Simulation summary

1. LuIrBeSi2 in I-4m2: DFT (PBE) ΔH_f -0.7 eV/atom